Computed values

Within a learned potential, on a structure that it relaxed and DFT didn't, ScZr₂In [P4/mmm] (partner: MgO(001), face: (1 1 1)) is found to have a Wad on MgO(001) (MLIP energies and relaxed geometry, no DFT relaxation) of 0.60 J/m2, a Wad/W_coh with MgO(001) (MLIP energies and geometry, not DFT-relaxed) of 0.18 and an interfacial energy with MgO(001) from a machine-learning potential (structure relaxed with the potential, not DFT) of 2.25 J/m2.